DFT results

Task: estimate the HSE06 result for PdWTi2 (P4/mmm, tetragonal).
Answer: frequency of the lowest Γ-point optical mode (negative values denote imaginary frequencies) 121.2 cm⁻¹